Computed values

Crystal & Symmetry & Method & Formation energy [eV per atom] \\
\hline
rhombohedral BaZn(CO₃)₂ & #146 & r2SCAN+rVV10 & -2.03 \\
Mg2NiCu & P4/mmm & r2SCAN+rVV10 & -0.05 \\